| compound | symmetry | method | remark | ΔH_f [eV atom⁻¹] |
|---|---|---|---|---|
| cubic MnZn12 | Im-3, cubic | HSE06 | doubtful | 0.07 |
| Ti3Pd | Pm-3n | HSE06 | doubtful: it includes the strain energy of another functional's geometry | -0.36 |
| monoclinic Ge2Si5 | C2/m, monoclinic | LAK | doubtful: it includes the strain energy of another functional's geometry | 0.03 |
| AuSbSn | F-43m | WC | - | -0.01 |